DFT results

Crystal & Symmetry & System & Functional & d_max from C to its first coordination shell [angstrom] & Lattice strain Δd/d0 of the (100) planes [%] \\
\hline
C6 Hf1 Zr5 & C2/m & (100) in-plane biaxial strain of +2.25% & r²SCAN & 2.391 & -1.174 \\